crystal  symmetry  method  result
InPt5Si  P4/mmm, no. 123  r²SCAN  rms vibrational amplitude of platinum in the c direction at 298 K 0.070 Å; rms thermal displacement of Pt atoms normal to the c axis at 298 K 0.074 Å; rms vibrational amplitude of indium in the c direction at 298 K 0.079 Å; rms thermal displacement of In atoms normal to the c axis at 298 K 0.077 Å; rms vibrational amplitude of silicon in the c direction at 298 K 0.071 Å; rms thermal displacement of Si atoms normal to the c axis at 298 K 0.070 Å
C13H10Br2N2O  C2/c, no. 15  r2SCAN + SOC  E_g (r2SCAN+SOC) 3.56 eV
NbTlK3O3F3  I4mm, no. 107  r2SCAN+rVV10  total magnetic moment per atom 0.0 Bohr magnetons per atom
Mg13Ag2  P-1  r²SCAN  elastic constant C44 19.7 GPa; elastic constant C55 21.3 GPa; elastic constant C66 32.2 GPa; elastic constant C14 0.7 GPa; elastic constant C15 -20.3 GPa; elastic constant C16 4.2 GPa